Calculated properties

tetragonal Ni4Zn3Al (I4/mmm) by SevenNet-l3i5 (machine-learned potential) → lowest optical phonon at the zone centre (negative if imaginary) 135.7 cm⁻¹
rhombohedral In3Ga2Al2Sb7 (R3m) by PET-OMat-S+D3(BJ) (machine-learned potential) → lowest optical phonon at the zone centre (negative if imaginary) 20.04 cm⁻¹, mean lattice thermal conductivity at 300 K 6.931 W/(m K), lattice thermal conductivity across the c axis at 300 K 7.530 W/(m K), lattice thermal conductivity along the c axis at 300 K 5.732 W/(m K), mean lattice thermal conductivity at 300 K with a single isotope of each element 6.978 W/(m K)
rhombohedral CdInSbS (R3m) by BLYP → lowest optical phonon at the zone centre (negative if imaginary) 38.80 cm⁻¹
PtLiAgSb (F-43m), on the lattice of PtPdAgSb by PBEsol → lowest optical phonon at the zone centre (negative if imaginary) 103.5 cm⁻¹
rhombohedral BeCd2ZnTe4 (R3m), +2% (0001) biaxial strain by r2SCAN → lowest optical phonon at the zone centre (negative if imaginary) 27.27 cm⁻¹
orthorhombic TiIr (Cmmm), -0.75% (001) biaxial strain by PBEsol → lowest optical phonon at the zone centre (negative if imaginary) 103.4 cm⁻¹
K2SnCd2Te4 (C2/m) by HSE06 → lowest optical phonon at the zone centre (negative if imaginary) 19.66 cm⁻¹
rhombohedral SrSnF6 (R-3m) by LDA+U → lowest optical phonon at the zone centre (negative if imaginary) -93.78 cm⁻¹
Cd2Hg3S3Se2 (Imm2), -1.2% biaxial strain in the (001) plane by PET-OMat-S (machine-learned potential) → lowest optical phonon at the zone centre (negative if imaginary) 22.23 cm⁻¹
tetragonal TaVPd2Si4 (P4/mmm) by PBEsol → lowest optical phonon at the zone centre (negative if imaginary) 79.83 cm⁻¹
O1-NiO2 (P-3m1) by vdW-DF3-opt1 (remark: doubtful: it relaxed to a cell whose proportions differ from the given one's by over 8%) → lowest optical phonon at the zone centre (negative if imaginary) 498.5 cm⁻¹
orthorhombic TiTa2C3 (Immm) by r2SCAN → lowest optical phonon at the zone centre (negative if imaginary) 136.6 cm⁻¹